Calculated properties

1. MoFeAs (space group Pnma, orthorhombic): r²SCAN + SOC orbital contribution to the Fe magnetic moment with spins oriented along the a axis 0.047 μB, Fe orbital moment for magnetization along the b axis 0.050 μB
2. ZnIn$_2$GeO$_6$ (space group R3, rhombohedral), -2.4% [0001] uniaxial strain, lateral dimensions fixed: DFT-PBEsol E$_{strained}$ − E$_{unstrained}$ 4.888 meV atom⁻¹, longitudinal stress in uniaxial tension (+) or compression (−) -5.056 GPa
3. Sr$_2$CaO$_3$ (space group P$\bar{3}$m1, trigonal), N$_{O}$, 2d position, fractional coordinates 1/3, 2/3, 0.85: r²SCAN with HSE06 band edges E(+1/0) - E$_{VBM}$ 1.20 eV, E$_{CBM}$ - E(+1/0) 3.67 eV
4. Tl$_2$NiCrF$_6$ (space group I4/mmm, tetragonal): hybrid DFT (HSE06) calculated bandgap energy 2.4 eV